When triclinic KGaGeBrCl5 [P1] is calculated with GGA-PBEsol, the conventional cell volume (9 atoms) is 257.7 Å³.
When foordite tin niobate is calculated with PBE+D3, the conventional cell volume (36 atoms) is 470.9 Å³.
When zinc-blende CdS [F-43m] is calculated with LDA, the volume of the unit cell is 191.8 Å³ and the number of formula units Z is 4.
When monoclinic La2TiO5 [P2_1/c] is calculated with r²SCAN+U, the unit cell volume is 416.0 Å³ and the number of atoms in the cell is 32.
We ran TM on MoFe5 [P-62m] (remark: doubtful) and found that its volume of the conventional unit cell (Z = 1) is 66.55 Å³ and its volume per atom is 11.09 Å³.
When trigonal BaSn2 [P-3m1] is calculated with r²SCAN, the unit-cell volume (3 atoms) is 108.5 Å³.
When Sc6Rh2Sn [Immm] is calculated with r²SCAN, the cell volume V is 767.2 Å³, the number of atoms in the cell is 36 and the volume per atom is 21.31 Å³.
When rhombohedral Hf2NbN2 [R-3m] is calculated with HSE, the unit cell volume (hexagonal axes) is 201.2 Å³ and the number of atoms in the cell is 15.
When monoclinic CoPdZrO6 [P2_1] is calculated with r²SCAN+U, the unit cell volume (72 atoms) is 730.8 Å³ and the volume per atom is 10.15 Å³.
When AuBiSe2 [R-3m] is calculated with r²SCAN, the unit cell volume (hexagonal axes, 12 atoms) is 291.2 Å³.
We ran TM on PdGaSn [F-43m] and found that its cell volume is 236.6 Å³ and its number of formula units Z is 4.
When trigonal K3F2 [P-3m1] is calculated with r²SCAN+rVV10, the unit cell volume is 129.8 Å³ and the number of atoms in the cell is 5.
We ran GGA-PBEsol on tetragonal Mn4Ni3Pd [I4/mmm] and found that its unit-cell volume (16 atoms) is 200.9 Å³ and its volume per atom is 12.56 Å³.
When monoclinic SrCa5Se6 [C2/m] is calculated with HSE, the unit cell volume is 648.4 Å³ and the number of formula units Z is 2.
When Y3Ir2 [R-3c] is calculated with r²SCAN, the conventional cell volume (hexagonal axes) is 775.5 Å³, the number of formula units Z is 6 and the volume per atom is 25.85 Å³.
We ran PET-OMat-S (machine-learned potential) on tetragonal PdCu4 [I4/m] and found that its cell volume is 125.8 Å³ and its number of atoms in the cell is 10.
We ran GGA-PBEsol on GaVO4 [Cmcm] and found that its cell volume V (Z = 4) is 275.9 Å³.
We ran OFR2 on Ta2GaC MAX phase [P6_3/mmc] and found that its unit-cell volume is 112.4 Å³ and its number of formula units Z is 2.
When orthorhombic ordered Mg0.25Zn0.75O [Pmn2_1] is calculated with rigid-ion Morse (force field), the unit cell volume is 187.8 Å³ and the number of atoms in the cell is 16.
We ran r²SCAN on orthorhombic LaCo2AsN [Cmcm] and found that its unit cell volume (20 atoms) is 292.4 Å³.
We ran PET-OMAD-S (machine-learned potential) on tetragonal AlAg [P4/mmm] and found that its volume of the conventional unit cell is 32.24 Å³, its number of atoms in the cell is 2 and its volume per atom is 16.12 Å³.
When orthorhombic MnCr2O8 [Pnnm] is calculated with r²SCAN+U, the unit cell volume (Z = 2) is 295.5 Å³.
We ran r²SCAN+U on triclinic Gd16Ti15O45(BO3) [P1] and found that its volume of the conventional unit cell (80 atoms) is 948.8 Å³.
When triclinic MoSe2O7 [P1] is calculated with r²SCAN+rVV10, the volume of the unit cell (10 atoms) is 141.1 Å³.